Within GFN1-xTB (tight binding), germanium carbide (P3m1) (at p = 2 GPa) is found to have a mean atomic volume of 12.3 Å3/atom.